## GeTiO4 (Pmc2_1)
PET-OMAD-S (machine-learned potential) results
cell volume V (12 atoms): 164.1 Å³
volume per atom: 13.68 Å³

## Ra3Pa2O7 (I4/mmm)
DFT-r2SCAN results
cell volume V (Z = 2): 469.2 Å³

## Ga2TaTe5 (P-1)
r2SCAN+rVV10 results
cell volume V: 2024 Å³
number of atoms in the cell: 64

## TiNb6Se13 (P2_1/m)
r2SCAN+rVV10 results
cell volume V: 1727 Å³
number of atoms in the cell: 80